Calculated properties

## M'-LuTaO4 (P2/c)
r2SCAN results
modulus of elasticity in shear: 70 GPa
E: 180 GPa

## Cs2LiAl3F12 (R-3m)
r2SCAN results
modulus of elasticity in shear: 34.1 GPa
E: 85.6 GPa
negative ratio of transverse to axial strain: 0.26
mass per unit volume: 3.93 g/cm³
B: 56.2 GPa
A^U: 0.85

## PuH2CP2O6 (C2/m)
r2SCAN results
modulus of elasticity in shear: 32.2 GPa
E: 79.1 GPa
negative ratio of transverse to axial strain: 0.23
mass per unit volume: 4.92 g/cm³
B: 44.8 GPa
A^U: 0.79

## MgRu2O6 (P42/mnm)
r2SCAN results
modulus of elasticity in shear: 86 GPa
E: 227 GPa

## Zr2AsPS2 (Imm2)
r2SCAN results
modulus of elasticity in shear: 73.8 GPa
E: 182 GPa
negative ratio of transverse to axial strain: 0.23
mass per unit volume: 5.21 g/cm³
B: 112 GPa
A^U: 0.36

## PtAlO4 (I41md)
r2SCAN results
modulus of elasticity in shear: 115 GPa
E: 299 GPa
negative ratio of transverse to axial strain: 0.30
mass per unit volume: 8.03 g/cm³
B: 243 GPa
A^U: 1.7

## CaTi2NbIn2 (P4/mmm)
PBEsol results
modulus of elasticity in shear: 42 GPa
E: 106 GPa

## SrCa2Sb2 (P-3m1)
r2SCAN results
modulus of elasticity in shear: 19 GPa
E: 47 GPa